Q: What does r2SCAN give for tetragonal neptunium disilicide (NpSi2) (space group I4_1/amd, no. 141)?
A: The unsigned on-site spin magnetic moment (Np, w/ SOC) is 3.37 μB.

Task: estimate the r2SCAN+rVV10 result for an orthorhombic SiSeS(010) slab (space group Ima2, no. 46) (Se-terminated, with S beneath, from the bulk band edges).
Answer: VBM depth below vacuum 6.07 eV